DFT results

beta-GaS in P63/mmc, Br on S's site by r2SCAN+rVV10 with HSE06 band edges -> transition level above valence band (+1/0) 1.68 eV, transition level below conduction band (+1/0) 0.65 eV, transition level above valence band (0/-1) 1.93 eV, transition level below conduction band (0/-1) 0.40 eV
B2 Ba1 S4 in Cc, #9, n-type conduction by HSE06 + SOC -> Seebeck coefficient at 900 K (doping 1e+18 per cm³) -682 μV/K, Seebeck coefficient at 900 K (doping 1e+19 per cm³) -484 μV/K, Seebeck coefficient at 900 K (doping 1e+20 per cm³) -286 μV/K, Seebeck coefficient at 900 K (doping 1e+21 per cm³) -98 μV/K
Sc4Ni2PtCu in R-3m by r2SCAN meta-GGA -> states at the Fermi level per eV per atom of its element (Sc 3d) 0.49, states at the Fermi level per eV per atom of its element (Ni 3d) 0.44, states at the Fermi level per eV per atom of its element (Pt 5d) 0.13, states at the Fermi level per eV per atom of its element (Cu 3d) 0.079
Bi2 Br1 La1 O4 in P2_1/c, #14 by r2SCAN meta-GGA -> net magnetic moment 0.0 μB per atom
Cr2 Ga1 Mn1 Te6 in R3, #146 by r2SCAN+rVV10 -> net magnetic moment 1.0 μB per atom
La2 S6 Sc1 Ti1 in P2_1/c, #14 by r2SCAN and HSE06 -> electronic permittivity 7.15, ionic permittivity 14.6, refractive index 2.67, birefringence 0.076, reflectance below the gap 0.208, electronic polarisability 35.6 Å³ per formula unit
Ge1 Ir6 in R-3, #148 by r2SCAN meta-GGA -> density 20.34 g/cm³, energy above competing phases 159 meV/atom, cohesive energy 6.60 eV/atom, states at Fermi level 0.89 per eV per atom
Zn3Al3SbAs2Se3 in Cm by HSE06 hybrid DFT -> formation energy -0.7 eV per atom
As3 La1 Mn3 Na3 O15 in P6_3/m, #176 by r2SCAN+U -> net magnetic moment 0.5 μB per atom
Ni1 O3 Se1 in Pnma, #62 by HSE06 hybrid DFT -> electronic permittivity 4.24, refractive index 2.06, birefringence 0.147, reflectance below the gap 0.120, electronic polarisability 6.84 Å³ per formula unit
Au1 Sn3 Te4 in R3m, #160 by r2SCAN+rVV10 -> unscreened plasma energy of free electrons 2.26 eV, least unscreened plasma energy over polarisations 1.85 eV, lowest plasmon 14.33 eV, sunlight absorbed by an opaque piece 44 %, daylight through a 10 nm film 13 %, width of hyperbolic range 0.00 eV
Br9 Cs2 Rb1 Sb2 in P-3m1, #164 by r2SCAN+rVV10 -> mean electron effective mass 0.42 electron masses